compound, space group, method, remark, result, experiment
Ni2C, No. 166, DFT-r2SCAN, -, ρ 7.67 g/cm³; E_hull (compound itself excluded from the hull) 215 meV per atom; cohesive energy Ec 5.42 eV per atom; electronic density of states at the Fermi level N(EF) 0.72 per eV per atom, -
amorphous silicon barium oxynitride (Si0.71Ba0.29O0.768N0.628), -, r²SCAN+rVV10, a learned potential made the glass, mass density 3.769 g/cm³; Young's modulus 90.693 GPa; ⟨CN_cation⟩ 5.056; average bond distance 2.215 Å; formation energy -2.207 eV per atom, -
amorphous Zn40Sn39Mg21 oxide, -, r²SCAN+rVV10, a learned potential made the glass, mass density 5.726 g/cm³; Young's modulus 126.111 GPa; ⟨CN_cation⟩ 5.161; average bond distance 2.047 Å; formation energy -1.910 eV per atom, -
CuZn2AlSe4, No. 121, r²SCAN+rVV10, -, ρ 5.09 g/cm³; E_hull (compound itself excluded from the hull) -1 meV per atom; cohesive energy Ec 3.53 eV per atom, -
amorphous Hf-Zr-O (cation ratio Hf:Zr = 78:22), -, r²SCAN+rVV10, a learned potential made the glass, mass density 8.625 g/cm³; Young's modulus 154.245 GPa; ⟨CN_cation⟩ 6.570; average bond distance 2.119 Å; formation energy -3.715 eV per atom, -
ZrGe2N4, No. 11, DFT-r2SCAN, -, ρ 5.02 g/cm³; E_hull (compound itself excluded from the hull) 126 meV per atom; cohesive energy Ec 5.24 eV per atom, -
Ti2V2Au6N3, R-3m, DFT-r2SCAN, -, ρ 13.40 g/cm³; E_hull (compound itself excluded from the hull) 5 meV per atom; cohesive energy Ec 4.97 eV per atom; electronic density of states at the Fermi level N(EF) 0.32 per eV per atom, -
amorphous HfTiSiOx (Hf:Ti:Si = 50:26:24), -, r²SCAN+rVV10, a learned potential made the glass, mass density 6.292 g/cm³; Young's modulus 114.772 GPa; ⟨CN_cation⟩ 5.510; average bond distance 1.974 Å; formation energy -3.408 eV per atom, -
Lu2PtB3C3Bi, No. 146, DFT-r2SCAN, -, ρ 9.02 g/cm³; E_hull (compound itself excluded from the hull) 115 meV per atom; cohesive energy Ec 6.30 eV per atom, -
SrNd2Ga2O7, No. 136, DFT-r2SCAN, -, ρ 6.94 g/cm³; E_hull (compound itself excluded from the hull) 9 meV per atom, -
Ni3Ga3Ge2, R-3m, DFT-r2SCAN, -, ρ 7.78 g/cm³; E_hull (compound itself excluded from the hull) 26 meV per atom; cohesive energy Ec 4.09 eV per atom; electronic density of states at the Fermi level N(EF) 0.29 per eV per atom, -
Y3RhAl3Ge2, No. 189, DFT-r2SCAN, -, ρ 5.592 g/cm³; average nearest-neighbor distance ⟨dNN⟩ 2.744 Å; unit-cell parameter a 6.951 Å; c-axis length 4.229 Å; mean distance d_avg of the 9 nearest atoms from the Rh site 2.720 Å, -
La6RuBi2, P-62m, r²SCAN+rVV10, -, ρ 7.84 g/cm³, -
Sc2Ni, Fd-3m, DFT-r2SCAN, -, ρ 4.50 g/cm³; E_hull (compound itself excluded from the hull) 16 meV per atom; cohesive energy Ec 4.56 eV per atom; electronic density of states at the Fermi level N(EF) 0.83 per eV per atom, -
Zr3N4, No. 227, DFT-r2SCAN, -, ρ 5.74 g/cm³; cohesive energy Ec 6.94 eV per atom, "Zr3N4 (cubic (c-Zr3N4), I-43d): density = 7.15 g/cm³"
Ge2NbO6, No. 63, DFT-r2SCAN, -, ρ 6.08 g/cm³; E_hull (compound itself excluded from the hull) 62 meV per atom; cohesive energy Ec 5.59 eV per atom, -